Simulation summary

Calculations on a Sb(Si) center in glassy Si2N2O with hybrid DFT (HSE06) (remark: this method missed its lab check in oxides; a learned potential made the glass) yield a std. dev. over sites, vertical level vs. VBM, +1 → 0 of 0.59 eV, a std. dev. over sites, vertical level vs. VBM, 0 → +1 of 0.20 eV, a std. dev. over sites, vertical level vs. VBM, 0 → -1 of 0.49 eV and a std. dev. over sites, vertical level vs. VBM, -1 → 0 of 0.46 eV.
With hybrid DFT (HSE06), we obtain for S on O's site in amorphous InGaZnO4 (remark: this method missed its lab check; a learned potential made the glass; only 2 of 6 sites gave a value) a std. dev. over sites, vertical level vs. VBM, 0 → +1 of 0.02 eV.
With hybrid DFT (HSE06), we obtain for S on Al's site in amorphous Al2O3 (remark: this method missed its lab check; a learned potential made the glass; often inside a band) a std. dev. over sites, vertical level vs. VBM, +2 → +3 of 0.44 eV.
With hybrid DFT (HSE06), we obtain for a Cu(i) center in glassy Ta2O5 (remark: this method missed its lab check; a learned potential made the glass; only 2 of 6 sites gave a value) a std. dev. over sites, vertical level vs. VBM, -1 → 0 of 0.21 eV.